Calculated properties

[r²SCAN+rVV10] CsCuHfTe3 [Cmcm]: unit-cell volume = 758.2 Å³, number of formula units Z = 4
[LDA] Au2ZnGeTe4 [I-4]: unit-cell volume (Z = 2) = 457.4 Å³
[r²SCAN+rVV10] CsReCl₄ [#140]: unit-cell volume = 786.5 Å³, number of atoms in the cell = 24
[SevenNet-l3i5 (machine-learned potential)] cubic perovskite CsCdBr₃ [#221]: unit-cell volume (5 atoms) = 178.2 Å³
[PET-OMat-S (machine-learned potential)] Hf₃CN₂ [#12]: unit-cell volume = 143.7 Å³, number of atoms in the cell = 12
[r²SCAN+rVV10] C₈H₁₆Cu₄I₄S₄ [#85]: unit-cell volume = 1000 Å³, number of formula units Z = 2, volume per atom = 13.89 Å³
[r2SCAN] Pr2BC2 [C2/m]: unit-cell volume = 166.5 Å³, number of formula units Z = 2
[PBE] W₄Ni₃ [#42]: unit-cell volume = 391.2 Å³, number of formula units Z = 4, volume per atom = 13.97 Å³
[r2SCAN] NaBaYWO₆ [#216]: unit-cell volume = 572.0 Å³, number of atoms in the cell = 40, volume per atom = 14.30 Å³
[r2SCAN] BiFeO3 [R3m]: unit-cell volume (hexagonal axes, 15 atoms) = 197.9 Å³, volume per atom = 13.19 Å³
[r2SCAN] SrIn₆Sn₂ [#164]: unit-cell volume = 249.1 Å³, number of atoms in the cell = 9
[HSE06] Pb₂FeO₂F₂ [#139]: unit-cell volume = 219.5 Å³, number of atoms in the cell = 14, volume per atom = 15.68 Å³
[r²SCAN+rVV10] NaAu [#194]: unit-cell volume (Z = 2) = 98.40 Å³
[r2SCAN] YCo₂GaC [#63]: unit-cell volume (20 atoms) = 273.2 Å³
[r2SCAN] Ru₃Ge₂ [#11]: unit-cell volume (Z = 16) = 1094 Å³
[PET-OMat-S (machine-learned potential)] MnFe3P4 [Pmm2]: unit-cell volume = 92.09 Å³, number of atoms in the cell = 8
[PBEsol] AgNi₂VS₄ [#111]: unit-cell volume = 157.2 Å³, number of atoms in the cell = 8
[PBEsol] CaHg3 [Pm-3m]: unit-cell volume (Z = 1) = 96.11 Å³
[r²SCAN+rVV10] Fr₃K(TeO₃)₂ [#164]: unit-cell volume = 300.8 Å³, number of formula units Z = 1
[r2SCAN] Ba₃CaGe₂O₉ [#164]: unit-cell volume (Z = 1) = 204.9 Å³
[r²SCAN+rVV10] Ba₆Mg₂Sb₂Te₅ [#166]: unit-cell volume (hexagonal axes, Z = 3) = 1773 Å³
[PBEsol] Cd₅S₂Se₂Te [#8]: unit-cell volume = 554.9 Å³, number of atoms in the cell = 20
[PBEsol] Cd3ZnSe4 [P3m1]: unit-cell volume = 214.0 Å³, number of atoms in the cell = 8, volume per atom = 26.75 Å³
[SCAN+rVV10] Zr₄Ir₃RhPt₄Zn₄ [#215]: unit-cell volume (16 atoms) = 250.1 Å³